Formula & Space group & System & observed & Functional & Remark & Result \\
\hline
Cr2Eu5O12 & C2/m, #12 & - & - & r²SCAN & - & formation energy -2.8 eV per atom \\
KCN5O2 & Cc, #9 & - & - & HSE & - & mean distance from the K site to its 8 nearest neighbours 3.018 Å \\
AlO & P41212 & - & - & DSH & - & computed smallest direct gap 5.155 eV \\
amorphous H35C27B20N18 at 2.820 g/cm³ & - & - & - & r2SCAN+rVV10 & a learned potential made the glass; the glass is under strong stress & mean Born charge (B) 1.75 e; mean Born charge (C) -0.23 e; mean Born charge (H) 0.15 e; mean Born charge (N) -1.85 e \\
In2PdIrBa & P4/nmm, #129 & - & - & r²SCAN & - & field gradient Vzz (Ba) 0.91 ×10²¹ V/m²; field gradient's asymmetry (Ba) 0.00; quadrupole coupling size (Ba) 5.19 MHz; highest NQR line (Ba) 2.60 MHz; field gradient Vzz (Pd) 7.86 ×10²¹ V/m²; field gradient's asymmetry (Pd) 0.00 \\
TiMnSr4O8 & Cmmm, #65 & T = 600 K & - & r2SCAN+U & - & frequency below which heat is carried (50%) 75 cm-1; frequency below which heat is carried (90%) 354 cm-1 \\
Mo2V3 & R-3m, #166 & uniaxially strained by +3% along [11-20] & - & vdW-DF-cx & - & density of states within about 0.2 eV of the Fermi level 0.945 states/eV per atom \\
Ca2GeO4 (calcium orthogermanate) & P2_1/c, #14 & (100) surface plane & - & r²SCAN & - & surface energy 0.8 J/m² \\
Sn3O4 (tritin tetroxide) & Pbam, #55 & - & - & HSE06 + spin-orbit coupling & - & undoped Seebeck coefficient (900 K) -307 μV/K \\
ZnSnMg4O6 & P-3m1, #164 & - & - & GGA-PBEsol & - & elastic constant C13 80.25 GPa; elastic constant C33 321.8 GPa; elastic constant C44 46.80 GPa; median energy of the optical transitions 3.542 eV; Poisson's ratio (Hill average) 0.297; longitudinal speed of sound in a polycrystal 6.954 km/s \\
La2Si3 & Cmcm, #63 & - & - & r²SCAN & - & electrons per atom (filled shells, La 5d) 2.3; band centre from the Fermi level (filled shells, La 5d) -2.20 eV; electrons per atom (filled shells, La 4f) 0.2; band centre from the Fermi level (filled shells, La 4f) -1.54 eV; electrons per atom (filled shells, Si 3p) 2.8; band centre from the Fermi level (filled shells, Si 3p) -3.53 eV \\
Ga2Pt9V & P4/mmm, #123 & - & - & r²SCAN & - & site moments (V) 1.30 μB \\
GaZnPtIr & F-43m, #216 & - & - & r²SCAN & - & wavelength (dip in reflectance) 400 nm; reflectance (dip in reflectance) 33 % \\
Zr6BeBa3Cl18 & R-3c, #167 & - & - & r2SCAN+rVV10 shifted to the HSE06 gap & - & computed onset above band gap 0.04 eV; onset of direct absorption at 10 per μm 1.91 eV; direct absorption at 589 nm 0.00 per μm; efficiency of an ideal solar cell 0.5 μm thick by direct absorption 15.7 % \\
Ru on Si(110) & - & - & Ru on Si: Schottky barrier for electrons 0.79 eV (n-type Si) & r2SCAN with HSE06 band edges & this method failed a lab check: a barrier's change between two contacts on one III–V crystal; this method failed a lab check: a barrier's change between two nitrides or other such compounds on Si or Ge & electron barrier 0.571 eV; hole barrier 0.548 eV \\
Zn3Se2S & Cc, #9 & V_Se defect, position 4a, x/a = 0.38, y/b = 0.25, z/c = 0.63 & - & r2SCAN with HSE06 band edges & further charges may be stable & zero phonon line (electron capture at charge +1) 1.68 eV; relaxation energy (electron capture at charge +1) 1.17 eV; mean phonon energy (electron capture at charge +1) 12 meV; lower bound on the Huang Rhys factor (electron capture at charge +1) 97.5; classical barrier to nonradiative capture (electron capture at charge +1) 0.05 eV \\
BeMgO2 & Pna2_1, #33 & Be_i defect, under the most favorable growth conditions for the defect & - & r2SCAN with HSE06 band edges & further charges may be stable & formation energy with Fermi level at valence band top (charge +2) -5.81 eV; formation energy with Fermi level at valence band top (charge +1) -0.40 eV; formation energy with Fermi level at valence band top (charge 0) 5.25 eV \\
amorphous silicon aluminum yttrium tantalum oxide (Si0.3Al0.28Y0.26Ta0.16O1.81) & - & - & - & r²SCAN & a learned potential made the glass & formation energy -3.206 eV/atom \\
Y4AlS3 & Cmmm & - & - & r²SCAN & - & interband ε2 (0.5 eV) 28; interband ε2 (0.75 eV) 22; interband ε2 (1 eV) 20; interband ε2 (1.25 eV) 17; interband ε2 (1.5 eV) 13; interband ε2 (2 eV) 10 \\
OsCrLi4O6 & C2, #5 & - & - & r2SCAN+U & - & electron density of states mass 11 m_e; effective density of conduction states at 300 K 9.3e+20 per cm³; distance to the next conduction band of its spin 0.08 eV; hole mass 9.4 m_e; hole density of states mass 13 m_e; effective density of valence states at 300 K 1.2e+21 per cm³ \\
ReBa2KO6 & P2_1/c, #14 & - & - & HSE & - & computed least direct gap 3.60 eV; computed band gap with spin-orbit coupling 3.45 eV; computed least direct gap with spin-orbit coupling 3.54 eV \\
BaRuZn2Ge & P4/mmm & - & - & r²SCAN & - & electrons per atom (filled shells, Ge 4s) 1.6; band centre from the Fermi level (filled shells, Ge 4s) -8.77 eV; electrons per atom (filled shells, Ge 4p) 3.3; band centre from the Fermi level (filled shells, Ge 4p) -2.84 eV \\
a-As-Te-Sb (42 at.% Te and 13 at.% Sb, balance As) & - & - & - & a learned potential & - & density 5.470 g/cm³; number density 31.939 atoms/nm³; mean coordination 2.797 \\
Ba2FeScO5 & P21/m & - & - & r2SCAN+U & - & rms displacement at 298 K (Ba, a) 0.088 Å; rms displacement at 298 K (Ba, b) 0.090 Å; rms displacement at 298 K (Ba, c) 0.085 Å; rms displacement at 298 K (Fe, a) 0.070 Å; rms displacement at 298 K (Fe, b) 0.064 Å; rms displacement at 298 K (Fe, c) 0.066 Å \\
Ga3Ir2Sc2 & C2/m, #12 & - & - & r²SCAN & - & reflectance (450 nm) 45 %; reflectance (550 nm) 44 %; reflectance (633 nm) 49 %; reflectance (650 nm) 50 % \\
ordered Hf0.875Zr0.125O2 & P-1, #2 & Nb_Zr defect & - & HSE & - & transition level above valence band (+1/0) 3.50 eV; transition level below conduction band (+1/0) 2.08 eV; transition level above valence band (0/-1) 4.28 eV; transition level below conduction band (0/-1) 1.31 eV \\
VPtO4 & I4_1md, #109 & - & - & r²SCAN & - & formation energy -1.7 eV per atom \\
La5BaSb6 & C2/m, #12 & - & - & r2SCAN+rVV10 & - & field gradient Vzz (Ba) 0.37 ×10²¹ V/m²; field gradient's asymmetry (Ba) 0.45; quadrupole coupling size (Ba) 2.09 MHz; highest NQR line (Ba) 1.08 MHz \\
Sn4Ag3KGe3Si3As12 & R3, #146 & temperature: 300, bands: hse06, doping: 19 & - & Boltzmann transport at a constant relaxation time (r2SCAN's bands fitted to HSE06's, with spin-orbit coupling) & - & Seebeck coefficient with 10¹⁹ holes per cm³ at 300 K from the bands alone 374 μV/K; conductivity mass with 10¹⁹ holes per cm³ at 300 K 0.70 mₑ; complexity factor with 10¹⁹ holes per cm³ at 300 K 4.2; peak power factor with holes at 300 K for 10 fs 12.7 μW/(cm K²); peak power factor with holes at 300 K for 10 fs along the best axis 24.5 μW/(cm K²); ratio of the best axis's peak power factor with holes at 300 K to the worst axis's at that doping 3.6 \\
ScOI (scandium oxyiodide) & C2/m, #12 & - & - & r2SCAN+rVV10 & - & highest phonon frequency 639 cm-1; highest longitudinal phonon frequency at gamma 616 cm-1; mean phonon frequency 263 cm-1; Debye temperature of the mean phonon frequency 505 K; widest phonon gap 0 cm-1; zero point energy 49.0 meV/atom \\
C32H28MnO10 & P-1, #2 & - & - & r2SCAN+rVV10 & - & gap slope with pressure -269 meV/GPa; computed gap slope with log volume 3.87 eV; computed least direct gap slope with log volume 3.87 eV; log moment slope with log volume -0.01; hydrostatic bulk modulus 14.4 GPa \\
CrBe2 & P63/mmc & at 600 K & - & r²SCAN & - & lattice thermal conductivity 18 W/(m K); isotopically pure lattice thermal conductivity 18 W/(m K); lattice thermal conductivity in 100 nm grains 12 W/(m K); lattice thermal diffusivity 4.6 mm²/s; isochoric heat capacity 3.94 MJ/(m³ K); heat capacity weighted anharmonic linewidth percent of frequency 0.90 \\